{"formula": "Ge in place of Si at the interface of NiSi(101) on Si(111)", "case": "1.95×10¹⁴ per cm²", "xc": "r²SCAN", "remark": "an idealized interface; this method failed its lab check", "E_seg (from bulk Si) [eV]": -0.04, "bulk-to-interface segregation energy ΔE_seg (NiSi bulk reference) [eV]": -0.47, "transfer energy from bulk Si to bulk NiSi [eV]": 0.43, "change in the conduction-band Schottky barrier with dopant segregation (doped − undoped) [eV]": 0.00}
{"formula": "interfacial Y_Ti in TiSi(101)/Si(001)", "case": "sheet concentration of 1.69×10¹⁴ atoms/cm²", "xc": "r²SCAN", "remark": "another sort of site lies lower; an idealized interface; this method failed its lab check", "bulk-to-interface segregation energy ΔE_seg (TiSi bulk reference) [eV]": -0.39, "change in the conduction-band Schottky barrier with dopant segregation (doped − undoped) [eV]": -0.06}
{"formula": "substitutional N impurity (Ge or Si site) at the Ge-on-Si(001) interface", "case": "sheet concentration of 1.69×10¹⁴ atoms/cm²", "xc": "HSE06", "remark": "another sort of site lies lower", "E_seg (from bulk Si) [eV]": -0.04, "E_seg (from bulk Ge) [eV]": -0.48, "transfer energy from bulk Si to bulk Ge [eV]": 0.44}
{"formula": "Ga in place of Ge or Si at the interface of CoSi2(001) on Si0.5Ge0.5(001)", "case": "1.62×10¹⁴ per cm²", "xc": "HSE06", "remark": "another sort of site lies lower; the contact is strongly strained; an idealized interface; the same calculation in r2SCAN failed its lab check", "bulk-to-interface segregation energy ΔE_seg (Si0.5Ge0.5 bulk reference) [eV]": -0.56, "bulk-to-interface segregation energy ΔE_seg (CoSi2 bulk reference) [eV]": -0.55, "partition energy E_part (in CoSi2 − in Si0.5Ge0.5) [eV]": -0.01}